Simulation summary

When Gd(OH)3 (P63/m) is calculated with r2SCAN, the entropy of lattice vibrations at 50 K is 8.4 J/(mol K), the entropy of lattice vibrations at 100 K is 26.6 J/(mol K), the entropy of lattice vibrations at 200 K is 71.4 J/(mol K), the entropy of lattice vibrations at 298 K is 110.6 J/(mol K), the entropy of lattice vibrations at 600 K is 198.8 J/(mol K) and the entropy of lattice vibrations at 1000 K is 272.3 J/(mol K). In experiments on Gd(OH)3 (P63/m), the standard entropy is 126.63 J/(mol K) (hexagonal, 298 K). We ran PBEsol+DMFT on AuNi5 (Cmmm) and found that its electronic specific heat coefficient is 120.12 mJ/(mol K²). We ran r2SCAN on SrRh2GeAs (I4mm) and found that its cohesive energy (E_coh) is 4.75 eV/atom, its electronic DOS g(EF) is 0.52 per eV per atom, its unrenormalised electronic heat capacity coefficient is 6.10 mJ/(mol K²) and its mass density is 7.64 g/cm^3. We ran r2SCAN on Ti3SbN (Cmcm) and found that its E_hull is 13 meV per atom, its cohesive energy (E_coh) is 5.39 eV/atom, its electronic DOS g(EF) is 0.76 per eV per atom, its unrenormalised electronic heat capacity coefficient is 9.00 mJ/(mol K²), its mass density is 6.25 g/cm^3 and its ΔHf (incl. SOC) is -1.114 eV/atom. When PbNbO3 (Pm-3m) (at the lattice parameters of BaNbO3) is calculated with PBEsol+DMFT, the electronic specific heat coefficient is 5.905 mJ/(mol K²). When the Pd5Al3 phase is calculated with r2SCAN, the volume change relative to the constituent elements is -6.60 %, the enthalpy of formation from the elements is -664.8 kJ/mol and the energy above the convex hull of competing phases is 0.232 kJ/mol. When Mn6C2N (P-31m) is calculated with r2SCAN, the E_hull is 69 meV per atom, the cohesive energy (E_coh) is 4.53 eV/atom, the electronic DOS g(EF) is 0.53 per eV per atom, the unrenormalised electronic heat capacity coefficient is 11.16 mJ/(mol K²) and the mass density is 6.64 g/cm^3. We ran PBEsol+DMFT on Hf3Ti2In (Cmmm) and found that its electronic specific heat coefficient is 19.602 mJ/(mol K²). When Cs2LaCu3F12 (R-3m) is calculated with r2SCAN, the E_hull is 36 meV per atom, the cohesive energy (E_coh) is 4.22 eV/atom, the electronic DOS g(EF) is 0.04 per eV per atom, the unrenormalised electronic heat capacity coefficient is 1.6 mJ/(mol K²) and the mass density is 4.84 g/cm^3. When Y6Co2Zn (Immm) is calculated with r2SCAN, the E_hull is 20 meV per atom, the cohesive energy (E_coh) is 4.08 eV/atom, the electronic DOS g(EF) is 0.78 per eV per atom, the unrenormalised electronic heat capacity coefficient is 16.56 mJ/(mol K²) and the mass density is 5.32 g/cm^3. We ran PBEsol+DMFT on FeB-type manganese monoboride (MnB) (Pnma) (uniaxial strain ∥ [010]: +1.5%, transverse dimensions constant) and found that its electronic specific heat coefficient is 24.66 mJ/(mol K²). In experiments on unstrained MnB (Pnma), the Sommerfeld coefficient is 5.48 mJ/(mol K²). We ran PBEsol+DMFT on Au4Co3IrTe8 (R-3m) and found that its electronic specific heat coefficient is 14.56 mJ/(mol K²). We ran r2SCAN on CrAu4Zn3 (R-3m) and found that its E_hull is 27 meV per atom, its cohesive energy (E_coh) is 2.88 eV/atom, its electronic DOS g(EF) is 0.28 per eV per atom, its unrenormalised electronic heat capacity coefficient is 5.20 mJ/(mol K²), its mass density is 13.53 g/cm^3 and its ΔHf (incl. SOC) is -0.193 eV/atom. We ran r2SCAN+rVV10 on amorphous 56.8SnO2–16.7In2O3–19.8HfO2–6.8Ga2O3 (mol%) (remark: a learned potential made the glass) and found that its S_vib at T = 300 K is 2.45 k_B per atom and its ZPE is 66.6 meV per atom. We ran r2SCAN on LaSn4 (Imma) and found that its E_hull is 61 meV per atom, its cohesive energy (E_coh) is 3.78 eV/atom, its electronic DOS g(EF) is 0.41 per eV per atom, its unrenormalised electronic heat capacity coefficient is 4.90 mJ/(mol K²), its mass density is 7.25 g/cm^3 and its ΔHf (incl. SOC) is -0.388 eV/atom. We ran r2SCAN+rVV10 on amorphous 45SnO2–23ZnO–21GeO2–11SiO2 (mol%) (remark: a learned potential made the glass) and found that its S_vib at T = 300 K is 2.36 k_B per atom and its ZPE is 73.5 meV per atom. We ran r2SCAN on La2Ni12P7 (P-6) and found that its E_hull is 60 meV per atom, its cohesive energy (E_coh) is 4.92 eV/atom, its electronic DOS g(EF) is 0.44 per eV per atom, its unrenormalised electronic heat capacity coefficient is 21.8 mJ/(mol K²) and its mass density is 7.39 g/cm^3. When AgAu7Sn2Sb2 (I4/mmm) is calculated with r2SCAN, the E_hull is 58 meV per atom, the cohesive energy (E_coh) is 3.22 eV/atom, the electronic DOS g(EF) is 0.34 per eV per atom, the unrenormalised electronic heat capacity coefficient is 9.6 mJ/(mol K²), the mass density is 11.99 g/cm^3 and the ΔHf (incl. SOC) is -0.026 eV/atom. We ran PBEsol+DMFT on Ir6NiGa5 (Immm) and found that its electronic specific heat coefficient is 21.71 mJ/(mol K²). When BaMg2As2 (Fddd) is calculated with PET-OMAD-S (machine-learned potential), the lowest optical phonon frequency at Γ (imaginary shown as negative) is 28.02 cm⁻¹, the linear CTE α_avg (300 K) is 17.58 ×10⁻⁶ K⁻¹, the macroscopic Grüneisen parameter at 300 K is 1.599, the Cp (300 K) is 120.25 J/(mol K) and the standard entropy at 298.15 K is 187.15 J/(mol K). When Ti2CoNiIr2Ga2 (P-4m2) is calculated with r2SCAN, the E_hull is 0.0 meV per atom, the cohesive energy (E_coh) is 5.54 eV/atom, the electronic DOS g(EF) is 0.47 per eV per atom, the unrenormalised electronic heat capacity coefficient is 8.80 mJ/(mol K²) and the mass density is 11.3 g/cm^3. We ran r2SCAN on Ho3Rh9Sn3Si2 (P-62m) (remark: 4f levels left out) and found that its E_hull is 0.0 meV per atom, its electronic DOS g(EF) is 0.18 per eV per atom, its unrenormalised electronic heat capacity coefficient is 7.3 mJ/(mol K²), its mass density is 10.7 g/cm^3 and its ΔHf (incl. SOC) is -0.952 eV/atom. When SrCa6Mg (Amm2) is calculated with r2SCAN, the E_hull is 47 meV per atom, the cohesive energy (E_coh) is 1.98 eV/atom, the electronic DOS g(EF) is 0.56 per eV per atom, the unrenormalised electronic heat capacity coefficient is 10.64 mJ/(mol K²) and the mass density is 1.75 g/cm^3. When VZn3 (Pm-3m) is calculated with PBEsol+DMFT, the electronic specific heat coefficient is 7.224 mJ/(mol K²). When Mg6NiO8 (Fm-3m) is calculated with r2SCAN+U, the entropy of lattice vibrations at 50 K is 3 J/(mol K), the entropy of lattice vibrations at 100 K is 21 J/(mol K), the entropy of lattice vibrations at 200 K is 104 J/(mol K), the entropy of lattice vibrations at 298 K is 195 J/(mol K), the entropy of lattice vibrations at 600 K is 412 J/(mol K) and the entropy of lattice vibrations at 1000 K is 592 J/(mol K). We ran r2SCAN on ZrTa2Ga2 (P4/mbm) and found that its E_hull is 110 meV per atom, its cohesive energy (E_coh) is 5.83 eV/atom, its electronic DOS g(EF) is 0.54 per eV per atom, its unrenormalised electronic heat capacity coefficient is 6.35 mJ/(mol K²), its mass density is 11.29 g/cm^3 and its ΔHf (incl. SOC) is -0.371 eV/atom. We ran r2SCAN on Y2Co2GeC (Immm) and found that its E_hull is 57 meV per atom, its cohesive energy (E_coh) is 5.35 eV/atom, its electronic DOS g(EF) is 0.23 per eV per atom, its unrenormalised electronic heat capacity coefficient is 3.24 mJ/(mol K²) and its mass density is 6.22 g/cm^3. We ran r2SCAN+rVV10 on RbMgScBr6 (P-31c) and found that its constant-volume heat capacity at 50 K is 110.7 J/(mol K), its constant-volume heat capacity at 100 K is 170.1 J/(mol K), its constant-volume heat capacity at 200 K is 207.0 J/(mol K), its constant-volume heat capacity at 298 K is 216.0 J/(mol K), its constant-volume heat capacity at 600 K is 222.3 J/(mol K) and its constant-volume heat capacity at 1000 K is 224.1 J/(mol K). We ran self-consistent phonons (a learned potential corrected by r2SCAN, on DFT's structure as the potential relaxed it when warm) on NaRhS2 (R-3m) (temperature: 300) and found that its SCPH phonon free energy at 300 K using a machine-learned potential corrected to r2SCAN is 3.4 meV per atom, its S_vib (300 K, SCPH, r2SCAN-corrected MLIP) is 104.8 J/(mol K), its dynamical stabilization temperature (SCPH, r2SCAN-corrected potential) is 0.0 K and its σ^A (300 K, SCPH, r2SCAN-corrected MLIP, no zero-point motion) is 0.19. We ran r2SCAN on Sr2Ir3ZnGe4 (P-4m2) and found that its E_hull is 106 meV per atom, its cohesive energy (E_coh) is 4.74 eV/atom, its electronic DOS g(EF) is 0.59 per eV per atom, its unrenormalised electronic heat capacity coefficient is 13.9 mJ/(mol K²), its mass density is 9.61 g/cm^3 and its ΔHf (incl. SOC) is -0.534 eV/atom. When CaRh4Bi12 (Im-3) is calculated with r2SCAN+rVV10, the E_hull is 12 meV per atom, the cohesive energy (E_coh) is 3.56 eV/atom, the electronic DOS g(EF) is 0.40 per eV per atom, the unrenormalised electronic heat capacity coefficient is 16.1 mJ/(mol K²), the mass density is 10.7 g/cm^3 and the ΔHf (incl. SOC) is -0.208 eV/atom. When V3S3SeTe2 (Cm) (at the lattice parameters of Mo3S3SeTe2) is calculated with PBEsol+DMFT, the electronic specific heat coefficient is 43.551 mJ/(mol K²).